[PBE] Si₂P₂O (Cmc2₁): cell volume = 380.4 Å³, number of formula units Z = 4, volume per atom = 19.02 Å³
[optB88-vdW] LaIr (P6₃/mmc): unit cell volume (4 atoms) = 103.9 Å³
[r²SCAN] CeNF (P4/nmm): volume of the unit cell (6 atoms) = 87.78 Å³, volume per atom = 14.63 Å³
[r2SCAN+D3(BJ)-ATM] C₁₀H₈As₃O₆V (C2): volume of the unit cell = 732.3 Å³, number of formula units Z = 2
[r²SCAN] orthorhombic perovskite KHgF₃: conventional cell volume = 343.8 Å³, number of formula units Z = 4, volume per atom = 17.19 Å³
[r2SCAN+rVV10] KTlNi₂Cl₆ (Fm3̄m): volume of the unit cell = 870.4 Å³, number of atoms in the cell = 40
[optB88-vdW] PtS2 (P-3m1) (remark: doubtful: it relaxed to a cell whose proportions differ from the given one's by over 8%): volume of the conventional unit cell (Z = 1) = 56.67 Å³, volume per atom = 18.89 Å³
[r²SCAN] Ac4CoCl5 (Immm): volume of the conventional unit cell (Z = 2) = 625.3 Å³
[PBEsol] VW₂Si₆ (Immm): volume of the unit cell (Z = 2) = 236.8 Å³, volume per atom = 13.15 Å³
[r2SCAN+rVV10] half-Heusler LuNiSb: unit-cell volume = 238.1 Å³, number of atoms in the cell = 12
[PBEsol] Ca2IrZnC (P4/mmm): volume of the conventional unit cell = 96.99 Å³, number of formula units Z = 1, volume per atom = 19.40 Å³
[PBE] YScNi (P6̄2m): unit-cell volume = 192.2 Å³, number of formula units Z = 3
[PBEsol] Cu2ZnCl4 (I-42m): volume of the conventional unit cell = 293.8 Å³, number of atoms in the cell = 14, volume per atom = 20.99 Å³
[r2SCAN+rVV10] C₈H₆N₂ (P2₁2₁2₁): unit-cell volume = 601.6 Å³, number of atoms in the cell = 64, volume per atom = 9.400 Å³
[LDA] fluorite-type CoSi2 (Fm-3m): volume of the conventional unit cell (12 atoms) = 147.6 Å³
[r2SCAN+SOC] C15 CaAl2 (Fd-3m): volume of the unit cell (24 atoms) = 508.0 Å³, volume per atom = 21.17 Å³
[PET-MAD-S 1.6 (machine-learned potential)] TiSiO₄ (titanium orthosilicate) (Cmmm): conventional cell volume (Z = 2) = 108.8 Å³, volume per atom = 9.071 Å³
[PET-OMAD-S (machine-learned potential)] InB₂N₃ (Cm): volume of the unit cell (12 atoms) = 127.8 Å³, volume per atom = 10.65 Å³
[SevenNet-0 (machine-learned potential)] Ba₂Au₂Sn (Immm): unit cell volume (Z = 2) = 316.7 Å³, volume per atom = 31.67 Å³
[PBE] ordered Ga₀.₈₇₅In₀.₁₂₅N (Cmmm): unit cell volume = 326.7 Å³, number of atoms in the cell = 32
[PBE] MoO₃ (molybdenum(VI) oxide) (Pm3̄m) (remark: doubtful): conventional cell volume (Z = 1) = 55.62 Å³, volume per atom = 13.91 Å³
[r²SCAN] Ag3TiF7 (R3m): unit cell volume (hexagonal axes) = 436.1 Å³, number of formula units Z = 3
[HSE06] LiOsF₆ (R3̄): volume of the conventional unit cell (hexagonal axes, 24 atoms) = 336.8 Å³, volume per atom = 14.03 Å³
[r²SCAN] RaO (F-43m): cell volume (8 atoms) = 228.7 Å³, volume per atom = 28.59 Å³
[HSE06] AgHg₂ScSe₃S (Cm): cell volume V = 443.8 Å³, number of formula units Z = 2
[r²SCAN] NbWB (C2/m): unit cell volume = 154.8 Å³, number of formula units Z = 4
[SCAN+rVV10] GaAl₃Sb₄ (P4̄3m): conventional cell volume = 232.4 Å³, number of formula units Z = 1
[r2SCAN+U] Cu₃WO₅ (Pmmm): volume of the unit cell (Z = 1) = 111.2 Å³, volume per atom = 12.36 Å³
[SevenNet-l3i5 (machine-learned potential)] TaNb₂Mo₃Co₇ (R3m): cell volume V (hexagonal axes, Z = 3) = 514.7 Å³
[SevenNet-l3i5 (machine-learned potential)] HfZrW₂Si₂ (P6̄2m): unit cell volume = 300.6 Å³, number of atoms in the cell = 18
[r²SCAN] Mg₄TiN₄ (P1̄): volume of the unit cell = 213.7 Å³, number of formula units Z = 2
[PET-OMat-S (machine-learned potential)] Nb5Mn4Co (P4/mmm): conventional cell volume = 145.1 Å³, number of atoms in the cell = 10